crystal, symmetry, method, direct absorption edge (α = 1 μm⁻¹) [eV], calculated onset energy in excess of the band gap Eg [eV], direct absorption edge (α = 10 μm⁻¹) [eV], absorption coefficient at 589 nm from direct transitions [per μm], ideal solar conversion efficiency of a 0.5 micron thick PV cell without phonon-assisted absorption [%]
C11H12N4O3S, #2, r²SCAN+rVV10 shifted to the HSE06 gap, 3.66, 0.14, 3.79, 0.00, 0.7
Fr2MgTe2, #72, r²SCAN+rVV10 shifted to the HSE06 gap, 3.07, 0.39, 3.75, 0.00, 3.3
Cs4PbMg3F12, #166, r²SCAN shifted to the HSE06 gap, 7.15, 0.42, 7.24, 0.00, 0.0
ordered Mg0.5Zn0.5Te, #33, r²SCAN+rVV10 shifted to the HSE06 gap, 2.90, 0.06, 3.73, 0.00, 5.7
Na3In(PO4)2, #12, r²SCAN shifted to the HSE06 gap, 6.44, 1.07, 7.12, 0.00, 0.0
SrMnOSe, P21/m, r²SCAN shifted to the HSE06 gap, 3.08, 0.11, 3.55, 0.00, 3.8
NaSr3Be3(BO3)3F4, #160, r²SCAN shifted to the HSE06 gap, 7.81, 1.04, 8.68, 0.00, 0.0
CuBe2GaS4, I-42m, r²SCAN shifted to the HSE06 gap, 3.65, 0.24, 4.01, 0.00, 0.7
Cs2BaI2Cl2, #139, r²SCAN shifted to the HSE06 gap + spin-orbit coupling, 4.76, 0.07, 5.34, 0.00, 0.0
NaAcCoO4, #11, r²SCAN+U shifted to the HSE06 gap, 3.19, 0.04, 3.56, 0.00, 2.9
Mg3VBr8, #166, r²SCAN+U+rVV10 shifted to the HSE06 gap, 5.46, 1.21, 6.15, 0.00, 0.0
K2InSn2Cl7, #44, r²SCAN+rVV10 shifted to the HSE06 gap, 2.84, 0.00, 3.35, 0.00, 6.5
TlCuZrF7, Cmcm, r²SCAN shifted to the HSE06 gap, 4.16, 0.01, 5.66, 0.00, 0.0
KLaF4, #62, r²SCAN shifted to the HSE06 gap, 9.43, 0.07, 9.59, 0.00, 0.0
Li4BeCl6, #9, r²SCAN shifted to the HSE06 gap, 7.43, 0.13, 8.26, 0.00, 0.0
K2BaNb2O7, I4/mmm, r²SCAN shifted to the HSE06 gap, 4.06, 1.20, 4.15, 0.00, 0.3